Calculated properties

tetragonal BaAg2O2 (I4_1/amd, tetragonal) | r²SCAN | volume of the unit cell: 370.6 Å³ | number of formula units Z: 4
monoclinic CoAgCu2 (P2/m, monoclinic) | EAM (force field) | cell volume V (4 atoms): 53.25 Å³
trigonal KCdBiCl6 (P312, trigonal) | MACE-MPA-0 (machine-learned potential) | cell volume V (Z = 1): 300.9 Å³ | volume per atom: 33.44 Å³
orthorhombic Tl2Ga2SeTe3 (Cmmm, orthorhombic) | PET-OMat-S (machine-learned potential) | volume of the unit cell (32 atoms): 1005 Å³ | volume per atom: 31.41 Å³
monoclinic Tl2BiAsTe4 (P2/m, monoclinic) | r²SCAN | unit-cell volume: 267.7 Å³ | number of formula units Z: 1 | volume per atom: 33.46 Å³
orthorhombic Ti2I5Br (Amm2, orthorhombic) | rev-vdW-DF2 | volume of the conventional unit cell: 542.3 Å³ | number of atoms in the cell: 16
SiBr4 (P-43m) | r2SCAN+D3(BJ) (remark: doubtful) | unit-cell volume (5 atoms): 176.9 Å³
GaAl2P2Sb (Imm2) | HSE06 | cell volume V: 276.7 Å³ | number of atoms in the cell: 12 | volume per atom: 23.06 Å³
rhombohedral Ca2Cu5Al12 (R-3m, rhombohedral) | r²SCAN | unit cell volume (hexagonal axes): 925.7 Å³ | number of formula units Z: 3
Tm5Si3C (P63/mcm) | r²SCAN | unit cell volume: 374.9 Å³ | number of formula units Z: 2 | volume per atom: 20.83 Å³
rhombohedral Na13Zn4As3 (R3m, rhombohedral) | PBE | unit cell volume (hexagonal axes, 60 atoms): 1474 Å³
ZrCdGa2 (P4/mmm) | r²SCAN | unit cell volume: 72.92 Å³ | number of atoms in the cell: 4
Sn2Ge8Se5STe4 (Amm2) | PET-MAD-S 1.6 (machine-learned potential) | cell volume: 1028 Å³ | number of formula units Z: 2
orthorhombic MnFePt2Ni4 (Pmm2, orthorhombic) | PET-OMat-S (machine-learned potential) | unit-cell volume (8 atoms): 99.73 Å³ | volume per atom: 12.47 Å³
tetragonal Pu2Ni2Sn (P4/mbm, tetragonal) | r²SCAN | cell volume (Z = 2): 198.3 Å³
Zr3Rh2Ga4 (P-6) | vdW-DF3-opt1 | unit-cell volume (Z = 1): 152.5 Å³